Calculated properties

With r2SCAN meta-GGA, we obtain for RbNaSiO3 (P2_1) an ε_s of 8.